DFT results

We ran Boltzmann equation in r2SCAN+U on rhombohedral Mg$_4$O$_5$V (R-3m, rhombohedral) (temperature: 300) (remark: without scattering by spins) and found that its mean lattice thermal conductivity at 300 K by the Boltzmann equation in r2SCAN+U is 26.34 W/(m K), its lattice thermal conductivity in its worst direction at 300 K by the Boltzmann equation in r2SCAN+U is 17.80 W/(m K) and its ratio of the best direction's lattice thermal conductivity to the worst's at 300 K by the Boltzmann equation in r2SCAN+U is 1.72.